Computed values

Gd2O2(CN2) [P63/mmc] / r2SCAN / unit cell volume (Z = 2) 203.4 Å³
monoclinic Cs2Li2ZrTe4 [C2/m, #12] / PBEsol / unit cell volume (Z = 2) 579.4 Å³